We ran DFT (PBEsol) on CdF2 in P42/mnm and found that its cell volume is 91.40 Å³, its number of formula units Z is 2 and its volume per atom is 15.23 Å³. We ran CHGNet 0.3.0 (machine-learned potential) on Co2CuIO6 in R3 and found that its unit cell volume (hexagonal axes, 30 atoms) is 325.9 Å³.